First-principles data

r²SCAN gives Au₄Cd₂La (space group I4/mmm) a La 5d partial density of states at the Fermi level per eV per La atom of 0.96, a La 4f partial density of states at the Fermi level per eV per La atom of 0.13, an Au 5d partial density of states at the Fermi level per eV per Au atom of 0.055 and a Cd 4d partial density of states at the Fermi level per eV per Cd atom of 0.006.
r2SCAN+rVV10 predicts that AgSn₄Te₅ (space group I4/mmm) has an Ag 4d partial density of states at the Fermi level per eV per Ag atom of 0.23, a Sn 5s partial density of states at the Fermi level per eV per Sn atom of 0.17, a Sn 5p partial density of states at the Fermi level per eV per Sn atom of 0.16, a Te 5s partial density of states at the Fermi level per eV per Te atom of 0.017 and a Te 5p partial density of states at the Fermi level per eV per Te atom of 0.49.